DFT results

[r2SCAN+rVV10] monoclinic ScSb₃Se₄Te₂ [Pm, No. 6]: conventional cell volume (Z = 1) = 283.6 Å³
[r²SCAN] Ga [Imma]: conventional cell volume = 227.9 Å³, number of atoms in the cell = 12
[GGA-PBE] cubic ZnTe (zinc telluride) [F4̄3m, No. 216]: conventional cell volume (Z = 4) = 236.4 Å³
[GGA-PBEsol] monoclinic Au₂Cu₂In [C2/m, No. 12]: conventional cell volume = 155.4 Å³, number of formula units Z = 2
[r²SCAN] TiCu2Ag6 [Immm]: conventional cell volume (18 atoms) = 289.5 Å³
[r²SCAN] rhombohedral Ta₃Mo₂ [R3̄m, No. 166]: conventional cell volume (hexagonal axes, Z = 3) = 253.9 Å³
[rev-vdW-DF2] monoclinic Ge₄BiSb₃S₄Te₆ [Cm, No. 8]: conventional cell volume = 1003 Å³, number of formula units Z = 2, volume per atom = 27.86 Å³
[HSE06+D3(BJ)] C10H4Bi2S2 [P21/c] (remark: doubtful: the cell isn't fully relaxed): conventional cell volume (36 atoms) = 490.5 Å³
[PET-OMAD-S (machine-learned potential)] zinc-blende SiGe: conventional cell volume = 169.7 Å³, number of formula units Z = 4, volume per atom = 21.21 Å³
[PET-MAD-S 1.6 (machine-learned potential)] rhombohedral Na₂Li₂TeSe [R3m, No. 160]: conventional cell volume (hexagonal axes, 18 atoms) = 447.6 Å³, volume per atom = 24.86 Å³
[PET-MAD (a learned potential that was trained on r2SCAN), at its own relaxed structure and not DFT's] rhombohedral NaBO₂ (sodium metaborate) [R3̄c, No. 167]: conventional cell volume (hexagonal axes, Z = 18) = 770.4 Å³
[DFT-LDA] full-Heusler Co₂MnSb: conventional cell volume (Z = 4) = 200.6 Å³
[EAM (force field)] Ta4WMo [P4/mmm]: conventional cell volume = 102.9 Å³, number of atoms in the cell = 6
[BEEF-vdW] tetragonal Ta₂NbWGe₂Si₆ [I4mm, No. 107]: conventional cell volume (24 atoms) = 356.7 Å³
[r2SCAN+U] BaCoF6 [R-3m]: conventional cell volume (hexagonal axes) = 325.2 Å³, number of formula units Z = 3
[GGA-PBE] Cd2TeS [P-4m2]: conventional cell volume (4 atoms) = 124.1 Å³